We ran GAM on AuFe in Pm-3m (remark: not the ground state) and found that its unit cell volume (2 atoms) is 32.15 Å³ and its volume per atom is 16.08 Å³. When MoRuTaV in P4mm is calculated with SevenNet-l3i5 (machine-learned potential), the unit cell volume (4 atoms) is 61.78 Å³. When AsCuMn in P4/nmm is calculated with r2SCAN, the unit cell volume is 98.88 Å³, the number of formula units Z is 2 and the volume per atom is 16.48 Å³. We ran PBEsol on Zr2Cd in I4/mmm and found that its unit cell volume is 127.9 Å³ and its number of atoms in the cell is 6. We ran r²SCAN+rVV10 on AsB2In2N3 in Imm2 and found that its unit cell volume is 211.2 Å³ and its number of formula units Z is 2. We ran r2SCAN on Li3Sb in Fm-3m and found that its unit cell volume is 278.7 Å³ and its number of formula units Z is 4. We ran PBEsol on anatase O2Ti and found that its unit cell volume (12 atoms) is 136.2 Å³. We ran r²SCAN+rVV10 on Ga3N2Sb in P3m1 and found that its unit cell volume is 98.73 Å³, its number of formula units Z is 1 and its volume per atom is 16.45 Å³. When CoNi3Si8 in C2/m is calculated with PET-MAD-S 1.6 (machine-learned potential), the unit cell volume is 305.6 Å³, the number of formula units Z is 2 and the volume per atom is 12.73 Å³. When NiAs-type PtSn in P63/mmc is calculated with r2SCAN, the unit cell volume is 81.16 Å³, the number of formula units Z is 2 and the volume per atom is 20.29 Å³. When InPt2Sn in P-6m2 is calculated with r2SCAN, the unit cell volume (Z = 1) is 81.12 Å³. When GeSiV in I4mm is calculated with PBEsol, the unit cell volume (6 atoms) is 80.32 Å³. We ran rVV10 on Pd2Si in Immm and found that its unit cell volume (Z = 2) is 88.23 Å³ and its volume per atom is 14.71 Å³. When InB2N2As in Cm is calculated with PET-OMAD-S (machine-learned potential), the unit cell volume (Z = 4) is 386.2 Å³ and the volume per atom is 16.09 Å³. When LiO8S2Y in Amm2 is calculated with LDA, the unit cell volume (Z = 2) is 268.6 Å³. We ran PBE on Sc4Ir7Ge6 in Im-3m and found that its unit cell volume (34 atoms) is 551.1 Å³. We ran r²SCAN+rVV10 on Sr3Tl2H2 in I4/mmm and found that its unit cell volume (14 atoms) is 360.9 Å³. When AgInGeTeS3 in P1 is calculated with r2SCAN, the unit cell volume (7 atoms) is 190.7 Å³ and the volume per atom is 27.24 Å³. When O4SnZr in Cmmm is calculated with PBEsol, the unit cell volume is 150.0 Å³ and the number of formula units Z is 2. When Fe2Ga2Ir2TiZr in I-4 is calculated with r2SCAN, the unit cell volume is 451.8 Å³ and the number of formula units Z is 4. We ran PBEsol on IrLaSi in P213 and found that its unit cell volume (12 atoms) is 257.3 Å³. When C16S2Te in P-1 is calculated with r²SCAN+rVV10, the unit cell volume (38 atoms) is 486.4 Å³. We ran HSEsol on BCuS4Zn2 in I-42m and found that its unit cell volume (16 atoms) is 263.4 Å³. We ran PBEsol on TiNbPd14 in Cmmm and found that its unit cell volume is 468.8 Å³ and its number of formula units Z is 2. When ITe in R-3m is calculated with optB86b-vdW, the unit cell volume (hexagonal axes, 12 atoms) is 435.7 Å³. We ran HISS on BaPb2V6O18 in C2 and found that its unit cell volume (54 atoms) is 815.9 Å³. We ran r2SCAN on C4MgN4Se4Zn in P-1 and found that its unit cell volume (14 atoms) is 274.4 Å³ and its volume per atom is 19.60 Å³. We ran PBE+U on Cs5Mn3O6 in I-42d and found that its unit cell volume (56 atoms) is 1357 Å³. We ran HSE06 on As4CdGa2Pb in I-42m and found that its unit cell volume is 417.1 Å³, its number of formula units Z is 2 and its volume per atom is 26.07 Å³. When BCa6H3Mn8Na2O45Si15 in P1 is calculated with r²SCAN+U, the unit cell volume is 920.0 Å³ and the number of formula units Z is 1. We ran SCAN+rVV10 on La2S2Te in Immm and found that its unit cell volume (Z = 2) is 357.0 Å³ and its volume per atom is 35.70 Å³. When Zn4GeBr4 in P-43m is calculated with PBE, the unit cell volume is 255.0 Å³, the number of atoms in the cell is 9 and the volume per atom is 28.34 Å³.